When a silicon–oxygen divacancy in zircon-type ZrSiO$_{4}$ is calculated with r2SCAN (remark: v_O–v_Si(+2) can rearrange into a lower defect; the host may rearrange around v_O–v_Si(+2); the host may rearrange around v_O–v_Si(+1); v_O–v_Si can rearrange into a lower defect), the double donor level (+2/+1) above E$_{v}$ is 0.47 eV.

When C$_{2}$H$_{6}$N$_{4}$NaO$_{4}$P in C2/c, monoclinic is calculated with r2SCAN+rVV10, the average Bader charge of Na is 0.89 e, the average Bader charge of C is 2.00 e, the average Bader charge of P is 3.76 e, the average Bader charge of O is -1.43 e, the average Bader charge of N is -1.46 e and the average Bader charge of H is 0.48 e.

When AgNi$_{2}$Ru in R$\bar{3}$m, rhombohedral (lattice fixed to that of CoNi$_{2}$Ag) is calculated with r2SCAN-L (remark: doubtful), the mean Fermi velocity ⟨v$_{F}$⟩ is 3.327 10⁵ m/s.

When Bi$_{2}$S$_{2}$Te in R3m, rhombohedral is calculated with r2SCAN+rVV10, the 1D u$_{rms}$(Bi) at 0 K is 0.037 Å, the 1D u$_{rms}$(Te) at 0 K is 0.040 Å and the 1D u$_{rms}$(S) at 0 K is 0.059 Å.

When As on Si's site in Ag4SiO4 in P42/n is calculated with r2SCAN with HSE06 band edges, the donor level (+1/0) above E$_{v}$ is 1.71 eV and the donor ionization energy (+1/0) is 0.14 eV.

We ran r2SCAN+U on CrF$_{6}$GaRb$_{2}$ in Fm$\bar{3}$m, cubic and found that its net magnetic moment μ is 0.00 Bohr magnetons per atom.

We ran r2SCAN+rVV10 on the BiBr$_{3}$ bilayer and found that its interfacial work of separation is 0.165 J m⁻², its k$_{s}$ is 8.83 GPa/nm and its spacing between the closest atomic planes of the two layers is 3.08 Å.

When Ba2PrPt in P4/nmm is calculated with r2SCAN+rVV10, the cell volume per atom is 44.5 A^3/atom.

We ran r2SCAN on Ir$_{3}$Pt in P4/mmm, tetragonal and found that its computed band-gap energy (incl. SOC) is 0.00 eV.

When LuInSe2 in R3m is calculated with r2SCAN0, the computed bandgap energy is 1.80 eV.

When Sr2AlRhO6 in Fm-3m is calculated with r2SCAN, the G is 106 GPa, the elastic modulus (E) is 265 GPa, the negative ratio of transverse to axial strain is 0.26, the D$_{calc}$ is 5.87 g/cm³, the bulk modulus under hydrostatic loading is 182 GPa and the Ranganathan–Ostoja-Starzewski anisotropy index is 0.04.

When orthorhombic CuGeO3 in Pmma is calculated with r2SCAN+rVV10 and HSE06, the highest polar longitudinal optical phonon frequency is 858 cm⁻¹.

When C$_{16}$H$_{8}$O$_{10}$Sc$_{2}$ in I4$_{1}$22, tetragonal is calculated with r2SCAN + spin-orbit coupling, the E$_{g}$ (r2SCAN+SOC) is 3.32 eV.

We ran r2SCAN on YRu4P12 in Im-3 and found that its average Bader charge of Y is 1.90 e, its average Bader charge of Ru is 0.04 e and its average Bader charge of P is -0.17 e.

When olivine manganese(III) orthophosphate is calculated with r2SCAN+U, the vibrational free energy at 50 K is 92 meV per atom, the vibrational free energy at 100 K is 91 meV per atom, the vibrational free energy at 200 K is 85 meV per atom, the vibrational free energy at 298 K is 72 meV per atom, the vibrational free energy at 600 K is 3 meV per atom and the vibrational free energy at 1000 K is -140 meV per atom.

When the (10-11) surface of Mn3Al10 in P63/mmc is calculated with r2SCAN, the surface energy σ is 1.47 J m⁻².